Simulation summary

Q: What does r2SCAN meta-GGA give for BiSeCl in Pnma?
A: The net moment per formula unit is 0.00 μB.